Computed values

| crystal | symmetry | theory | λ$_{dip}$ (reflectance) [nm] | dip reflectance [%] |
|---|---|---|---|---|
| La6NSe3S2 | C2/m | r²SCAN+rVV10 | 540 | 10 |
| tetragonal CaIrSb$_{2}$ | P4/nmm | r2SCAN | 400 | 39 |
| rhombohedral ScZrN$_{2}$ | R$\bar{3}$m | r2SCAN | 490 | 2 |
| monoclinic ordered La$_{3}$PTe$_{0.5}$Se$_{1.5}$ | C2/m | r²SCAN+rVV10 | 660 | 7 |
| MgZnGa | C2/m | r2SCAN | 720 | 66 |
| orthorhombic Hf$_{3}$CBi | Cmcm | r2SCAN | 410 | 38 |
| tetragonal ordered LaAg$_{2}$Ga$_{0.5}$Al$_{1.5}$ | P$\bar{4}$m2 | r2SCAN | 390 | 35 |
| orthorhombic Ti$_{3}$IrN | Imma | r2SCAN | 510 | 40 |
| tetragonal Sc$_{2}$Zr$_{2}$BiAs | I4mm | r2SCAN | 440 | 38 |
| cubic Sr$_{2}$AgIn | Fm$\bar{3}$m | r2SCAN | 650 | 36 |
| Rb2TlSb2 | C2/m | r²SCAN+rVV10 | 630 | 29 |
| Ti2NbNi2 | P4/mbm | r2SCAN | 410 | 53 |